Computed values

tin telluride Sn5Te6 (No. 166)
functional: r²SCAN+rVV10
ΔEf: -0.27 eV atom⁻¹

Fm-3m TaC(100) on F-43m GaSb(100)
functional: r²SCAN+rVV10
minimum interfacial distance: 2.10 angstrom
interface dipole barrier: -0.62 eV

La-Pt-Au compound LaPtAu2 (No. 15), (010) surface plane
functional: DFT-r2SCAN
vacuum work function: 4.56 eV

Mn-Rh compound Mn2Rh (No. 139), double counting: fixed, bands: r2scan, kelvin: 600, wavelength: 5000
functional: r²SCAN+DMFT at 600 K with a fixed double counting
paramagnetic gap from the DMFT optics calculation: 0.0 eV
DMFT reflectance at 5000 nm: 83 %
α(5000 nm) from DMFT: 26.4 per μm
optical spectral weight ratio SW_DMFT/SW_band (0.5 eV cutoff): 37 %
solar-weighted absorptance of a smooth, flat surface from dynamical mean-field theory: 34 %
DMFT-calculated visible light transmission (VLT) through a 10 nm metal layer: 17 %

Hf2FeNiBi2 (I-42d)
functional: DFT-r2SCAN
vibrational free energy F_vib at T = 50 K: 27 meV per atom
vibrational free energy F_vib at T = 100 K: 23 meV per atom
vibrational free energy F_vib at T = 200 K: 2 meV per atom
vibrational free energy F_vib at T = 298 K: -30 meV per atom
vibrational free energy F_vib at T = 600 K: -172 meV per atom
vibrational free energy F_vib at T = 1000 K: -420 meV per atom

cerium iron indium sulfide Ce3FeInS7 (No. 173)
functional: DFT-r2SCAN
saturation magnetic polarisation Js: 0.084 T

NH4In(HPO3)2 (No. 186)
functional: DFT-r2SCAN
NLO coefficient d_powder: 0.13 pm/V
maximum second-order NLO coefficient d for co-polarized fundamental and SH waves: 0.23 pm/V
Miller's rule coefficient Δ: 0.034 pm/V

lithium strontium lutetium sulfide LiSrLuS3 (No. 12)
functional: DFT-r2SCAN
ΔEf: -2.21 eV atom⁻¹